DFT results

r²SCAN run on K₅TcO₄F₂ in Amm2 finished: energy of formation = -2.12 eV per atom
r²SCAN run on Ba₃PdAu₃ in Imm2 finished: mean Bader basin volume (Ba) = 28.9 Å³, mean Bader basin volume (Pd) = 26.8 Å³, mean Bader basin volume (Au) = 34.4 Å³
r²SCAN run on K₂BiMoO₄(PO₄) in Ibca finished: electronic permittivity = 3.05, ionic permittivity = 11.5, refractive index = 1.75, birefringence = 0.038, reflectance below the gap = 0.074, electronic polarisability = 21.0 Å³ per formula unit
r2SCAN + SOC run on Y3Co2Cu in P4/mmm finished: orbital moments (spins along c, Co) = 0.052 μB, orbital moments (spins along a, Co) = 0.053 μB
r²SCAN run on MgGa₂GeN₄ in I-42m, at 300 K finished: cubic forces at classical thermal displacements percent of harmonic = 14, four phonon percent of heat carrying phonons scattering = 2, tunnelling percent of conductivity = 0.00
r2SCAN+U run on MgGaVO₄ in Imma (remark: has imaginary modes) finished: most imaginary phonon frequency = -268 cm-1, highest phonon frequency = 752 cm-1, highest longitudinal phonon frequency at gamma = 752 cm-1
r2SCAN+rVV10 run on GeTeSe in P1 finished: band centre from the valence band top (filled shells, Te 5p) = -2.67 eV, electrons per atom (filled shells, Se 4p) = 4.4, band centre from the valence band top (filled shells, Se 4p) = -3.06 eV
AM05 run on Cu₂CdSiS₂Se₂ in P1 finished: hole mass (harmonic mean over directions) = 0.385 m_e